First-principles data

orthorhombic CeGdSe3 in #62 by r²SCAN+rVV10 → nearest neighbours (Gd–Se) 2.89 Å, nearest neighbours (Ce–Se) 2.95 Å
tetragonal Ag5ZnGa8 in #82 by DFT (r2SCAN) → nearest neighbours (Zn–Ga) 2.64 Å, nearest neighbours (Ga–Ga) 2.65 Å, nearest neighbours (Ag–Ga) 2.68 Å
Sr2NH in R-3m by DFT (r2SCAN) → nearest neighbours (Sr–N) 2.58 Å, nearest neighbours (Sr–H) 2.84 Å
tetragonal Sc3CuAg2 in #123 by DFT (r2SCAN) → nearest neighbours (Sc–Cu) 2.83 Å, nearest neighbours (Sc–Ag) 2.95 Å
rhombohedral NaBa3AuO6 in #167 by DFT (r2SCAN) → nearest neighbours (Au–O) 2.04 Å, nearest neighbours (Na–O) 2.42 Å, nearest neighbours (Ba–O) 2.67 Å
tetragonal CaAs4 in #92 by r²SCAN+rVV10 → nearest neighbours (As–As) 2.42 Å, nearest neighbours (Ca–As) 2.92 Å
orthorhombic Ba2MnTe3 in #63 by r²SCAN+rVV10 → nearest neighbours (Mn–Te) 2.71 Å, nearest neighbours (Ba–Te) 3.44 Å
monoclinic YScNi2Bi2 in #6 by DFT (r2SCAN) → nearest neighbours (Ni–Bi) 2.65 Å, nearest neighbours (Sc–Ni) 2.66 Å, nearest neighbours (Y–Ni) 2.74 Å
cubic Cs4KHg3F12 in #229 by DFT (r2SCAN) → nearest neighbours (Hg–F) 2.12 Å, nearest neighbours (K–F) 2.51 Å, nearest neighbours (Cs–F) 3.28 Å
BaCaSn6 in P-6m2 by DFT (r2SCAN) → nearest neighbours (Sn–Sn) 3.07 Å, nearest neighbours (Ba–Sn) 3.57 Å, nearest neighbours (Ca–Sn) 3.57 Å
tetragonal CaCoF4 in #140 by r²SCAN+U → nearest neighbours (Co–F) 2.00 Å, nearest neighbours (Ca–F) 2.33 Å
orthorhombic Ca2InGa2 in #65 by DFT (r2SCAN) → nearest neighbours (Ga–Ga) 2.53 Å, nearest neighbours (In–Ga) 3.08 Å, nearest neighbours (Ca–Ga) 3.13 Å
rhombohedral Hf3FeCo8 in #160 by DFT (r2SCAN) → nearest neighbours (Co–Co) 2.39 Å, nearest neighbours (Hf–Co) 2.72 Å, nearest neighbours (Fe–Co) 2.76 Å
YbGa2H2 in P-3m1 by DFT (r2SCAN) → nearest neighbours (Ga–H) 1.70 Å, nearest neighbours (Yb–H) 2.46 Å
CdCl2-type cobaltous chloride in #166 by r²SCAN+U+rVV10 → nearest neighbours (Co–Cl) 2.45 Å
monoclinic Cs3NaU2Te6 in #12 by r²SCAN+rVV10 → nearest neighbours (U–Te) 3.07 Å, nearest neighbours (Na–Te) 3.25 Å, nearest neighbours (Cs–Te) 3.71 Å